Simulation summary

formula, space group, theory, remark, result
LiGaS2, "P-4m2, tetragonal", r2SCAN, -, energy relative to the I-42d order 20.26 meV/atom
Rb4YPu3O12, I4/mmm, r2SCAN, -, magnetic moment 0.25 μB per atom
4H-SiC with an a-TaYO4 overlayer, -, r2SCAN with hybrid band edges, a learned potential made the glass, hole barrier 2.484 eV
Mg2ZrZn9, "R-3m, rhombohedral", r2SCAN, -, volume 15.7 Å³ per atom